GFN1-xTB (tight binding) predicts that monoclinic InGa3N3As (#8) has a volume of the conventional unit cell of 256.6 Å³, a number of atoms in the cell of 16 and a volume per atom of 16.04 Å³. r²SCAN+U predicts that YCoB2O6 (C2/c) has a volume of the conventional unit cell of 344.4 Å³ and a number of formula units Z of 4. r2SCAN meta-GGA gives Sc2PS (P4/mmm) a volume of the conventional unit cell of 73.13 Å³ and a number of formula units Z of 1. r²SCAN+D3(BJ) gives WZ AlAs a volume of the conventional unit cell (Z = 2) of 90.31 Å³. HSE06 hybrid DFT gives Al2O3 (C2/c) a volume of the conventional unit cell of 231.9 Å³, a number of atoms in the cell of 20 and a volume per atom of 11.59 Å³. r2SCAN meta-GGA predicts that Sn2(BF4)F3 (Pnma) has a volume of the conventional unit cell (40 atoms) of 644.0 Å³ and a volume per atom of 16.10 Å³. HSEsol+SOC predicts that chalcopyrite ZnGeP2 has a volume of the conventional unit cell of 313.5 Å³ and a number of formula units Z of 4. DFT (PBEsol) gives tetragonal Tl2Ga2AlAs5 (#119) a volume of the conventional unit cell of 509.6 Å³, a number of atoms in the cell of 20 and a volume per atom of 25.48 Å³. GAM gives cubic Mg6NPAs2 (#225) a volume of the conventional unit cell (Z = 4) of 741.6 Å³. DFT (PBEsol) gives monoclinic Zr2Ta5C7 (#12) a volume of the conventional unit cell (Z = 2) of 318.5 Å³. r2SCAN meta-GGA gives orthorhombic PtGeO3 (#62) a volume of the conventional unit cell (20 atoms) of 234.4 Å³. r2SCAN meta-GGA predicts that orthorhombic Zn3SO2 (#36) has a volume of the conventional unit cell of 336.4 Å³ and a number of formula units Z of 4.